1. CaAl2SiO6 (space group C2/c): r2SCAN shifted to the HSE06 gap refractive index along the b axis at 589 nm 1.57, principal refractive index at 589 nm (15° from a) 1.57, principal index of refraction at λ = 589 nm with vibration direction 16° from c 1.60 [experiment: refractive index = 1.71 (clinopyroxene, at 589 nm, least principal value)]
2. O1-nickel dioxide: PBEsol+DMFT max. long-lived d moment (PM state) 0.000 Bohr magnetons, largest unscreened (instantaneous) d-shell local moment 1.195 Bohr magnetons
3. PdCrTe6 (space group P-1): r2SCAN+rVV10 N(E_F) 0.39 per eV per atom
4. Sc5SbSe4(105) surface (space group Immm): r2SCAN work function Φ 3.32 eV